First-principles data

crystal & space group & system & theory & remark & result \\
\hline
Bi$_7$Pt$_2$Ba$_3$ & P2/m, no. 10 & - & r²SCAN+rVV10 & - & formation energy -0.66 eV/atom \\
InAl7N8 & Cm & electrons & r²SCAN+SOC & - & Seebeck coefficient at 600 K (doping 1e+18 per cm³) -428 μV/K; Seebeck coefficient at 600 K (doping 1e+19 per cm³) -235 μV/K; Seebeck coefficient at 600 K (doping 1e+20 per cm³) -83 μV/K \\
glassy Al$_{0.52}$B$_{0.25}$Si$_{0.23}$O$_{1.61}$ & - & - & r²SCAN+rVV10 & a learned potential made the glass & density 2.52 g/cm³ \\
RhTl$_2$F$_6$ & Fm$\bar{3}$m, no. 225 & uniaxial strain ∥ [110]: -2% & hybrid DFT (HSE06) & - & largest spin moment on one atom 0.764 μB \\